1. α-LiGaO2 [#166]: a calculation of effective masses (r2SCAN on HSE06's structure, without spin-orbit coupling) smallest principal effective mass of holes 1.39 mₑ, hole effective mass in the heaviest direction 1.66 mₑ, VB1–VB2 splitting at the VBM 1.03 eV, minimum energy separation to the next conduction band for states near the CBM 2.92 eV, minimum splitting between the top two valence bands near the VBM 0.10 eV
2. monoclinic InGaO3 [C2/m]: a calculation of effective masses (r2SCAN on HSE06's structure, without spin-orbit coupling) smallest principal effective mass of holes 1.56 mₑ, hole effective mass in the heaviest direction 24.32 mₑ, VB1–VB2 splitting at the VBM 0.34 eV, min[E_CB2(k) − E_CB1(k)] for k near the CBM (r2SCAN) 3.74 eV, minimum splitting between the top two valence bands near the VBM 0.10 eV
3. Sc2O2ICl [Pmm2]: r2SCAN+D4 smallest principal effective mass of holes 0.21 mₑ, VB1–VB2 splitting at the VBM 1.87 eV, mean valence-band hole mass parallel to the layers 0.39 mₑ
4. BiBr3 [#71]: r2SCAN+D4 smallest principal effective mass of holes 0.25 mₑ, hole effective mass in the heaviest direction 2.47 mₑ, VB1–VB2 splitting at the VBM 0.62 eV, mean valence-band hole mass parallel to the layers 0.44 mₑ
5. InGa2N3 [#36]: a calculation of effective masses (r2SCAN on HSE06's structure, without spin-orbit coupling) smallest principal effective mass of holes 1.42 mₑ, hole effective mass in the heaviest direction 1.77 mₑ, VB1–VB2 splitting at the VBM 0.00 eV, minimum energy separation to the next conduction band for states near the CBM 2.60 eV, minimum splitting between the top two valence bands near the VBM 0.00 eV, average effective mass of the heavier carrier (r2SCAN) 1.52 mₑ
6. Mg2H2Se [P-3m1]: a calculation of effective masses (r2SCAN on HSE06's structure, without spin-orbit coupling) smallest principal effective mass of holes 0.52 mₑ, hole effective mass in the heaviest direction 0.53 mₑ, VB1–VB2 splitting at the VBM 1.47 eV, minimum energy separation to the next conduction band for states near the CBM 1.53 eV, minimum splitting between the top two valence bands near the VBM 1.39 eV
7. Na2CdZnP2 [P21/m]: a calculation of effective masses (r2SCAN on HSE06's structure, without spin-orbit coupling) smallest principal effective mass of holes 0.25 mₑ, hole effective mass in the heaviest direction 1.68 mₑ, VB1–VB2 splitting at the VBM 0.10 eV, minimum energy separation to the next conduction band for states near the CBM 0.22 eV, minimum splitting between the top two valence bands near the VBM 0.01 eV, average effective mass of the heavier carrier (r2SCAN) 0.55 mₑ
8. CaIn2O4 [Fd-3m]: a calculation of effective masses (r2SCAN on HSE06's structure, without spin-orbit coupling) smallest principal effective mass of holes 3.31 mₑ, hole effective mass in the heaviest direction 3.31 mₑ, VB1–VB2 splitting at the VBM 0.00 eV, minimum energy separation to the next conduction band for states near the CBM 3.43 eV, minimum splitting between the top two valence bands near the VBM 0.00 eV, energy separation between the CBM and the opposite-spin conduction band edge 0.00 eV
9. RbZn4P3 [#123]: a calculation of effective masses (r2SCAN on HSE06's structure, without spin-orbit coupling) smallest principal effective mass of holes 0.53 mₑ, hole effective mass in the heaviest direction 7.76 mₑ, VB1–VB2 splitting at the VBM 0.00 eV, minimum energy separation to the next conduction band for states near the CBM 1.23 eV, minimum splitting between the top two valence bands near the VBM 0.00 eV, average effective mass of the heavier carrier (r2SCAN) 0.77 mₑ
10. cubic double perovskite Ba2ScTaO6: a calculation of effective masses (r2SCAN on HSE06's structure, without spin-orbit coupling) smallest principal effective mass of holes 2.09 mₑ, hole effective mass in the heaviest direction 2.09 mₑ, VB1–VB2 splitting at the VBM 0.00 eV, minimum energy separation to the next conduction band for states near the CBM 0.00 eV, minimum splitting between the top two valence bands near the VBM 0.00 eV
11. Ba2ZnAs2 [#72]: a calculation of effective masses (r2SCAN on HSE06's structure, without spin-orbit coupling) smallest principal effective mass of holes 0.26 mₑ, hole effective mass in the heaviest direction 1.86 mₑ, VB1–VB2 splitting at the VBM 0.23 eV, minimum energy separation to the next conduction band for states near the CBM 0.05 eV, minimum splitting between the top two valence bands near the VBM 0.00 eV, average effective mass of the heavier carrier (r2SCAN) 0.60 mₑ
12. HgCdI4 [C2/m]: a calculation of effective masses (r2SCAN on HSE06+D3's structure, without spin-orbit coupling) smallest principal effective mass of holes 0.84 mₑ, hole effective mass in the heaviest direction 1.92 mₑ, VB1–VB2 splitting at the VBM 0.05 eV, minimum energy separation to the next conduction band for states near the CBM 1.23 eV, minimum splitting between the top two valence bands near the VBM 0.00 eV, energy separation between the CBM and the opposite-spin conduction band edge 0.00 eV
13. RaAc2Sn2GeO10 [P4/mmm]: a calculation of effective masses (r2SCAN on HSE06's structure, without spin-orbit coupling) smallest principal effective mass of holes 1.34 mₑ, VB1–VB2 splitting at the VBM 0.00 eV, minimum energy separation to the next conduction band for states near the CBM 0.81 eV, minimum splitting between the top two valence bands near the VBM 0.00 eV
14. InGeSbO6 [P312]: a calculation of effective masses (r2SCAN on HSE06's structure, without spin-orbit coupling) smallest principal effective mass of holes 1.65 mₑ, hole effective mass in the heaviest direction 17.39 mₑ, VB1–VB2 splitting at the VBM 0.54 eV, min[E_CB2(k) − E_CB1(k)] for k near the CBM (r2SCAN) 4.45 eV, minimum splitting between the top two valence bands near the VBM 0.02 eV
15. LuHgSeI [#63]: r2SCAN+D4 smallest principal effective mass of holes 0.24 mₑ, VB1–VB2 splitting at the VBM 1.02 eV, ratio of maximum to minimum in-plane electron effective mass 4.5, conduction-band effective mass in the lightest intralayer direction 0.29 mₑ
16. ZnSnN2 [#26]: a calculation of effective masses (r2SCAN on HSE06's structure, without spin-orbit coupling) smallest principal effective mass of holes 0.79 mₑ, hole effective mass in the heaviest direction 2.20 mₑ, VB1–VB2 splitting at the VBM 0.04 eV, minimum energy separation to the next conduction band for states near the CBM 2.47 eV, minimum splitting between the top two valence bands near the VBM 0.00 eV, average effective mass of the heavier carrier (r2SCAN) 1.30 mₑ
17. ZnWO2Cl4 [#119]: r2SCAN+D4 smallest principal effective mass of holes 2.38 mₑ, hole effective mass in the heaviest direction 8.71 mₑ, VB1–VB2 splitting at the VBM 0.00 eV, avg. intralayer electron eff. mass 0.19 mₑ
18. InPO4 [I41/amd]: a calculation of effective masses (r2SCAN on HSE06's structure, without spin-orbit coupling) smallest principal effective mass of holes 2.74 mₑ, hole effective mass in the heaviest direction 8.12 mₑ, VB1–VB2 splitting at the VBM 0.06 eV, minimum energy separation to the next conduction band for states near the CBM 1.66 eV, minimum splitting between the top two valence bands near the VBM 0.05 eV
19. paraelectric LiNbO3: a calculation of effective masses (r2SCAN on HSE06's structure, without spin-orbit coupling) smallest principal effective mass of holes 2.77 mₑ, hole effective mass in the heaviest direction 2.80 mₑ, VB1–VB2 splitting at the VBM 0.25 eV, minimum energy separation to the next conduction band for states near the CBM 0.00 eV, minimum splitting between the top two valence bands near the VBM 0.00 eV
20. RbSrSb [Pnma]: a calculation of effective masses (r2SCAN on HSE06+D3's structure, without spin-orbit coupling) smallest principal effective mass of holes 2.91 mₑ, hole effective mass in the heaviest direction 5.50 mₑ, VB1–VB2 splitting at the VBM 0.02 eV, minimum energy separation to the next conduction band for states near the CBM 0.05 eV, minimum splitting between the top two valence bands near the VBM 0.00 eV
21. K2RuSnH6 [#225]: a calculation of effective masses (r2SCAN on HSE06's structure, without spin-orbit coupling) smallest principal effective mass of holes 0.52 mₑ, hole effective mass in the heaviest direction 0.52 mₑ, VB1–VB2 splitting at the VBM 0.22 eV, minimum energy separation to the next conduction band for states near the CBM 0.00 eV, minimum splitting between the top two valence bands near the VBM 0.12 eV, energy separation between the CBM and the opposite-spin conduction band edge 0.00 eV
22. BeGeN2 [#115]: a calculation of effective masses (r2SCAN on HSE06's structure, without spin-orbit coupling) smallest principal effective mass of holes 0.74 mₑ, hole effective mass in the heaviest direction 0.94 mₑ, VB1–VB2 splitting at the VBM 0.13 eV, minimum energy separation to the next conduction band for states near the CBM 0.21 eV, minimum splitting between the top two valence bands near the VBM 0.07 eV